Calculated properties

PBE gives BaSrHfTiO<sub>6</sub> [#216] a mean electronic dielectric constant ε<sub>∞</sub> of 5.343. r2SCAN+rVV10 gives PbYCl<sub>5</sub> [#14] a crystallographic density D<sub>x</sub> of 4.15 g/cm^3, an E<sub>hull</sub> (compound itself excluded from the hull) of 14 meV per atom and an atomisation energy per atom of 4.16 eV atom⁻¹. r2SCAN+D4 predicts that CN<sub>2</sub>S<sub>2</sub>Cl<sub>2</sub> [#13] has a magnetization M of 0.0 Bohr magnetons per atom. r2SCAN gives NbW3 [Fm-3m] (no spin) a crystallographic density D<sub>x</sub> of 16.40 g/cm^3, an atomisation energy per atom of 7.65 eV atom⁻¹ and a density of states at the Fermi level of 0.422 per eV per atom. DD-r2SCANH with spin-orbit coupling predicts that K<sub>5</sub>SbS<sub>4</sub>Cl<sub>2</sub> [#38] has a DD-r²SCANH E<sub>g</sub>(min. direct) − E<sub>g</sub>(fundamental) of 0.09 eV. PBEsol gives B32 NaIn (under biaxial strain of +2.4% in the (001) plane, other dimensions fixed) a ⟨d<sub>NN</sub>⟩ of 3.217 Å, a smallest first-neighbour distance of indium of 3.217 Å and a longest In–X distance (X = first-shell neighbor) of 3.217 Å. HSE06, on the structure from HSEsol, of the electrons alone, at long wavelengths gives Cu<sub>2</sub>MgS<sub>2</sub> [#164] a n<sub>HSE06</sub> of 2.589 and a HSE06 birefringence of 0.033. PET-OMAD-S (machine-learned potential) gives NaCl-type stannous selenide a G<sub>H</sub> of 22.42 GPa, a Young's modulus E in the Hill approximation of 59.40 GPa, a C<sub>11</sub> of 136.3 GPa, a C<sub>12</sub> of 16.61 GPa, a C<sub>44</sub> of 9.94 GPa and a polycrystalline Poisson's ratio ν (Hill average) of 0.325. Measurements on SnSe (α, Pnma) find a shear modulus of 16 GPa, a Young's modulus of 39 GPa and a Poisson's ratio of 0.22. r2SCAN+rVV10 gives Ba<sub>2</sub>Pd<sub>2</sub>Tl [#71] a magnetization M of 0.1 Bohr magnetons per atom. PBEsol gives silver chromium dioxide (AgCrO<sub>2</sub>) [#12] a formation energy of -1.4 eV atom⁻¹. PBE predicts that TbIrBe<sub>2</sub>Si [#107] has a crystallographic density D<sub>x</sub> of 8.71 g/cm^3, an E<sub>hull</sub> (compound itself excluded from the hull) of 195 meV per atom and a density of states at the Fermi level of 0.39 per eV per atom. PET-MAD-S 1.6 (machine-learned potential) gives perovskite MgCNi<sub>3</sub> (ε<sub>biax</sub> = +1% in the (001) plane) a strain energy of 2.235 meV per atom and an average in-plane stress (σ<sub>xx</sub> + σ<sub>yy</sub>)/2 (tensile > 0) of 3.233 GPa. a calculation of effective masses (r2SCAN on HSE06's structure, without spin-orbit coupling) predicts that Bi2TeO6 [Cmce] has an effective hole mass m<sub>h</sub>* along the direction of smallest mass of 1.43 m0, an effective hole mass m<sub>h</sub>* along the direction of largest mass of 5.44 m0, a vertical energy spacing from the valence band edge to the next band below of 0.60 eV, a smallest vertical gap to the next band up among states near the conduction band edge of 1.52 eV, a minimum energy spacing between the highest and second-highest valence bands near the band edge of 0.13 eV and a splitting between the spin-up and spin-down conduction band minima of 0.00 eV. HSEsol predicts that K<sub>5</sub>CuSb<sub>2</sub> [#166] has a computed minimum direct band gap of 1.60 eV and a crystallographic density D<sub>x</sub> of 2.98 g/cm^3. PBEsol+DMFT at 600 K, paramagnetic predicts that Ac<sub>2</sub>NiMnO<sub>6</sub> [#87] (double counting: following, kelvin: 600) has a paramagnetic DMFT band gap of 2.3 eV, a largest long-time local moment (z component, paramagnetic DMFT) of 3.0 μB and a largest unscreened (instantaneous) local moment along one axis within DMFT of 3.16 μB. PBEsol+D3(BJ) gives zinc blende boron monophosphide [#216] a harmonic average of the effective mass of holes over crystal directions of 0.277 m0.